compound	space group	theory	result
cesium potassium copper bromide (Cs2KCu2Br6)	#12	r2SCAN	T_MFA 67 K; Weiss constant θ 67 K; bandwidth of spin-wave excitations 140 meV
barium calcium manganese selenide (BaCaMnSe3)	#63	r2SCAN	T_MFA 172 K; Weiss constant θ -237 K; bandwidth of spin-wave excitations 21 meV; max. magnon speed 14 km s⁻¹; minimum spin-wave velocity 1.1 km s⁻¹
magnesium zinc nickel oxide (Mg14ZnNiO16)	#123	r2SCAN	T_MFA 241 K; Weiss constant θ -226 K; bandwidth of spin-wave excitations 67 meV; max. magnon speed 43 km s⁻¹; minimum spin-wave velocity 1.6 km s⁻¹
yttrium chromium selenide (YCrSe3)	#62	r2SCAN	T_MFA 247 K; Weiss constant θ 247 K; bandwidth of spin-wave excitations 69 meV
MnAsSe	#14	r2SCAN	T_MFA 531 K; Weiss constant θ 531 K
AcMnO2S	Cmcm	r2SCAN	T_MFA 326 K; Weiss constant θ -373 K; bandwidth of spin-wave excitations 41 meV; max. magnon speed 16 km s⁻¹